compound  space group  theory  remark  ΔE_f [eV per atom]
Ag2Pb5Cl12 (silver lead chloride)  #12  r2SCAN+rVV10  -  -1.24
intermetallic Y3Pt2Sn3  #189  r2SCAN  -  -1.03
intermetallic LaCoZn  #189  optB86b-vdW  doubtful: it includes the strain energy of another functional's geometry  -0.22
SrThI6  R-3  HSE06  -  -1.66
WAlSe4 (tungsten aluminum selenide)  #12  GAM  -  0.09
Tl2AlF5 (thallium aluminum fluoride)  #63  r2SCAN  -  -2.92
intermetallic Zn3Al  #194  rMS-RPBEl  doubtful: it includes the strain energy of another functional's geometry  0.05
intermetallic PdAu2In  #123  LDA  doubtful: it includes the strain energy of another functional's geometry  -0.29
MnIr4  I4/m  r2SCAN  -  -0.19
intermetallic Sc3RhPd2Ga3  #189  r2SCAN  -  -0.90
Cs2KUCl6 (cesium potassium uranium chloride)  #225  r2SCAN+U  -  -2.29
zinc-blende CoN  -  r2SCAN  -  0.11
Rb2Ge2S5  #15  r2SCAN+rVV10  -  -0.92
CaGeBr4  #12  r2SCAN+rVV10  -  -1.63
W2TaAl  P42/mmc  SCAN  doubtful: it includes the strain energy of another functional's geometry  -0.13
CdSrB2O5  #15  r2SCAN  -  -2.56
Ba2Ag4Sb3As  P-4m2  r2SCAN+rVV10  -  -0.56
Ti13Ta3N16  Pm-3m  r2SCAN  -  -1.78
intermetallic Pd2PtAl2  #5  PBEsol  -  -0.68
In2Rh2O7 (indium rhodium oxide)  #227  r2SCAN  -  -1.32
intermetallic Y2Cu3ZnGa4  #115  r2SCAN  -  -0.51
intermetallic Rh2VSn  #139  optB88-vdW  -  -0.38
Sc6CrTe2 (scandium chromium telluride)  #189  r2SCAN  -  -0.61
TiCo3B2  P6/mmm  r2SCAN  -  -0.37